CrFeRuGe [F$\bar{4}$3m, cubic] by DFT-r2SCAN → reflectance at a wavelength of 450 nm 56 %, reflectance at a wavelength of 550 nm 58 %, reflectance at a wavelength of 633 nm 58 %, reflectance at a wavelength of 650 nm 58 %
Sn$_{2}$Ge$_{3}$Se$_{4}$Te [Cm, monoclinic] by DFT-PBEsol (remark: without LO-TO splitting) → ω$_{max}$(Γ) 177 cm⁻¹
Cu2ZnSnS4 [Pmn21], electrons by HSE06 + spin-orbit coupling → maximum power factor per unit relaxation time (PF/τ) for Seebeck magnitudes ≥ 100 μV/K at 600 K 4.6 ×10¹⁰ W/(m K² s), maximum power factor per unit relaxation time (PF/τ) for Seebeck magnitudes ≥ 100 μV/K at 900 K 9.3 ×10¹⁰ W/(m K² s)
WPt$_{2}$ [Immm, orthorhombic], uniaxial strain ∥ [100]: -0.75% by DFT-r2SCAN → lowest zone-centre optic mode frequency (negative when imaginary) 109.6 cm⁻¹
Ni2HfGa [Fm-3m] by DFT-r2SCAN → formation enthalpy -0.57 eV per atom
GdTaB$_{4}$ [P6/mmm, hexagonal] by DFT-r2SCAN → volume 10.5 Å^3/atom
LiTiZr$_{2}$O$_{6}$ [I4/m, tetragonal], using the LiTiPb$_{2}$O$_{6}$ cell parameters by DFT-PBEsol → calculated band gap 0.00 eV
Sr6Pt2Pd, (10-10) film, about 13 Å thick (on the ordered crystal's own axes) by DFT-r2SCAN (remark: doubtful) → electronic density of states near the Fermi level (within about 0.2 eV) 0.415 states/eV per atom
Pb$_{4}$SnS$_{4}$Se [R$\bar{3}$m, rhombohedral], under biaxial strain of +1% in the (0001) plane by DFT-PBEsol → lowest zone-centre optic mode frequency (negative when imaginary) 20.86 cm⁻¹
YbTa2O6 [Pnma], temperature: 300, mass of: Yb, mass: 87.6 by Boltzmann equation in r2SCAN, with Yb's mass set to 87.6 → off-diagonal share of the phonon thermal conductivity at 300 K from r2SCAN Boltzmann transport with one atomic species assigned a different mass 7.64 %, four-phonon scattering fraction for heat-carrying modes at 300 K from the Boltzmann transport equation with r2SCAN and an altered atomic mass for one element 4.1 %, mean free path Λ$_{50}$ at which the normalized cumulative κ$_{lat}$ reaches 0.5 (r²SCAN BTE, one element's mass modified, T = 300 K) 26.8 nm, a-axis lattice thermal conductivity κ$_{lat}$ at 300 K with mass substitution on one element (r2SCAN, phonon BTE) 4.87 W/m·K, b-axis lattice thermal conductivity at 300 K (BTE, r2SCAN) with the atomic mass of one element changed 9.41 W/m·K, lattice thermal conductivity along the c axis at 300 K (BTE, r2SCAN, one element's mass modified) 4.93 W/m·K
stannite Cu2MnSnS4 [I-42m] by DFT-r2SCAN → Cu 3d orbital occupancy per atom 9.7, Cu 3d-band center vs. VBM (occupied states) -1.83 eV, Mn 3d orbital occupancy per atom 5.3, Mn 3d-band center vs. VBM (occupied states) -3.20 eV, Sn 5s orbital occupancy per atom 1.2, Sn 5s-band center vs. VBM (occupied states) -9.14 eV
LiNiGeO$_{4}$ [Imma, orthorhombic] by r2SCAN+U → magnetization 0.17 T
Hf$_{4}$ZrS$_{5}$Se$_{5}$ [Cm, monoclinic] by r2SCAN+rVV10 (remark: doubtful: it includes the strain energy of another functional's geometry) → formation enthalpy -1.71 eV per atom
ordered Mg$_{0.5}$Hg$_{0.5}$O [C2/c, monoclinic] by DFT-r2SCAN → average electron effective mass 0.51 mₑ
Sr$_{2}$MgGa$_{3}$Al$_{4}$ [P$\bar{4}$m2, tetragonal] by DFT-r2SCAN → lightness (L*) 81, CIE 1976 a* coordinate 2, CIELAB b* -2, chroma in the CIE L*a*b* colour space 3
Ti$_{2}$NbMn$_{2}$ [Cmcm, orthorhombic] by DFT-r2SCAN → PDOS(E$_{F}$) of titanium 3d orbitals per eV per atom of Ti 0.47, PDOS(E$_{F}$) of niobium 4d orbitals per eV per atom of Nb 0.34, PDOS(E$_{F}$) of manganese 3d orbitals per eV per atom of Mn 0.51
Ce$_{4}$Y$_{11}$S$_{22}$ [C2/m, monoclinic] by DFT-r2SCAN → formation enthalpy -2.43 eV per atom
Mg$_{3}$Nb$_{6}$O$_{11}$ [P$\bar{3}$m1, trigonal] by DFT-r2SCAN → theoretical density 5.66 g/cm3, cohesive energy 6.43 eV per atom
ZnAl$_{14}$P$_{16}$ [I$\bar{4}$2m, tetragonal] by DFT-r2SCAN → formation enthalpy -0.55 eV per atom
Gd$_{2}$CuTiO$_{6}$ [P2$_{1}$/c, monoclinic] by r2SCAN+U → calculated band gap 1.86 eV
HfZr4C4 [I4/m], (001) surface by DFT-r2SCAN → workfunction 3.48 eV
CuGaCl$_{4}$ [I$\bar{4}$, tetragonal], under biaxial strain of -2% in the (001) plane by DFT-r2SCAN → lattice parameter a 5.350 Å, cell parameter along the c axis 10.32 Å, theoretical density 3.092 g/cm3, average nearest-neighbour interatomic distance 2.216 Å, shortest Ga–neighbor distance in the first coordination shell 2.197 Å, longest Ga–neighbour distance in the first coordination sphere 2.197 Å
C$_{12}$H$_{12}$N$_{2}$S$_{2}$ [P$\bar{1}$, triclinic], at 3 GPa by DFT (LDA) → calculated band gap 2.08 eV
BiZrO$_{4}$ [P$\bar{1}$, triclinic] by DFT-r2SCAN → ν of the strongest IR band 290 cm⁻¹, integrated molar absorption coefficient of the strongest IR band 1171 km/mol, sum of infrared (IR) band intensities 7382 km/mol, maximum polar-mode LO frequency ω$_{LO}$ 734 cm⁻¹